Simulation summary

## NiZrWN4 (space group P4122)
r²SCAN results
net magnetic moment: 0.00 μB per formula unit

## Dy4MgScAlZrO12 (space group P-1)
r2SCAN+rVV10 results
remark: 4f moments left out
net moment: 0.00 μB/formula unit

## WV₂IrO₈ (space group Imm2, no. 44)
GGA-PBEsol results
remark: another spin order may be lower
magnetic moment: 2.10 μB/formula unit

## RaGe₃ (space group R3̄m, no. 166)
r2SCAN+rVV10 results
net magnetic moment per f.u.: 0.00 μB

## KAu₃Cd₂ (space group P6/mmm, no. 191)
r²SCAN results
magnetic moment per formula unit: 0.00 μB

## Ba₃LaHf₂O₉ (space group P3̄m1, no. 164)
r²SCAN results
magnetic moment per formula unit: 1.00 μB

## LiTi3N4 (space group C2/m)
r²SCAN results
magnetic moment: 0.00 μB per formula unit

## Tl4TeO5 (space group P-1)
r2SCAN+rVV10 results
total spin moment per formula unit: 0.00 μB

## MgAuSb (space group F4̄3m, no. 216)
r²SCAN results
net magnetic moment: 0.00 μB/formula unit

## CsCuBr₄ (space group P2₁/c, no. 14)
r2SCAN+rVV10 results
total spin moment: 0.00 μB/formula unit

## Y₄ScAl₂ (space group R3̄m, no. 166)
r²SCAN results
total magnetic moment: 2.12 μB per formula unit

## CoPt (space group Pm3̄m, no. 221)
vdW-DF-cx results
remark: another spin order may be lower
total spin moment: 2.20 μB/formula unit